First-principles data

[MACE-MPA-0 (machine-learned potential)] BaZrO3 (space group Cmmm): conventional cell volume = 317.9 Å³, number of atoms in the cell = 20
[r2SCAN+D3(BJ)] MgAl2Nb6C3 (space group Cc): conventional cell volume (48 atoms) = 706.7 Å³
[r2SCAN+rVV10] Ba3SeO6 (space group R-3): conventional cell volume (hexagonal axes) = 469.6 Å³, number of formula units Z = 3
[DFT (r2SCAN)] Ca2PdPt3Sb4 (space group P-4m2): conventional cell volume (10 atoms) = 226.7 Å³
[DFT (r2SCAN)] PbMn2N3 (space group Cmcm): conventional cell volume = 330.7 Å³, number of atoms in the cell = 24
[MACE-MPA-0 (machine-learned potential)] Ag4ZnCdSi2S4Se4 (space group P1): conventional cell volume = 384.3 Å³, number of formula units Z = 1
[DFT-PBEsol] IrRhP2S2 (space group P21): conventional cell volume (Z = 2) = 177.9 Å³
[DFT (r2SCAN)] RhNiMgIn (space group Pmmm): conventional cell volume (Z = 1) = 60.05 Å³
[EAM (force field)] MoPt5 (space group Cmmm): conventional cell volume = 182.5 Å³, number of atoms in the cell = 12
[r2SCAN+rVV10] YNiSi3 (space group Cmmm): conventional cell volume (Z = 4) = 322.8 Å³, volume per atom = 16.14 Å³
[DFT (r2SCAN)] PtAuSn6 (space group C2/m): conventional cell volume = 868.5 Å³, number of atoms in the cell = 32
[DFT (r2SCAN)] KIrO3 (space group Pm-3m): conventional cell volume = 59.65 Å³, number of atoms in the cell = 5, volume per atom = 11.93 Å³
[r2SCAN+rVV10] KSc2InSe4 (space group P-6m2): conventional cell volume = 202.7 Å³, number of atoms in the cell = 8
[DFT (r2SCAN)] Ta3Zr2C5 (space group I4/mmm): conventional cell volume = 237.1 Å³, number of formula units Z = 2, volume per atom = 11.85 Å³
[DFT-PBEsol] RbLiCaSe2 (space group I-4m2): conventional cell volume = 297.8 Å³, number of formula units Z = 2
[r2SCAN+rVV10] Cd3AsI3 (space group Cm): conventional cell volume = 515.9 Å³, number of atoms in the cell = 14
[SevenNet-0 (machine-learned potential)] Ti2NiPtGe2 (space group P-4m2): conventional cell volume (Z = 1) = 99.63 Å³
[PBE+D3] B2NP (space group Amm2): conventional cell volume = 85.91 Å³, number of formula units Z = 2
[DFT-PBE] TaSbS5 (space group I4mm): conventional cell volume = 525.8 Å³, number of atoms in the cell = 14
[DFT (LDA)] rock salt CdO: conventional cell volume = 99.32 Å³, number of formula units Z = 4
[r2SCAN+D3(BJ)-ATM] InAl2BAs4 (space group R3m): conventional cell volume (hexagonal axes, 24 atoms) = 522.2 Å³
[BEEF-vdW] MoPtNi2 (space group I-4m2): conventional cell volume (Z = 2) = 106.4 Å³
[SevenNet-0 (machine-learned potential)] Ga2BiAlO6 (space group Cm): conventional cell volume = 247.6 Å³, number of atoms in the cell = 20
[DFT (r2SCAN)] La4O4Se3 (space group Amm2): conventional cell volume = 466.2 Å³, number of formula units Z = 2